| Crystal | Symmetry | Method | Result |
|---|---|---|---|
| ScCo3B2 | P6/mmm | GGA-PBE | cell volume V 61.44 Å³; number of formula units Z 1 |
| Pd5Si | P-62m | GGA-PBEsol | cell volume V (6 atoms) 84.53 Å³; volume per atom 14.09 Å³ |
| Pt12Si5 | I4/m | r²SCAN | cell volume V 501.8 Å³; number of atoms in the cell 34 |
| TaMo5 | Cmmm | HSE | cell volume V 189.4 Å³; number of atoms in the cell 12 |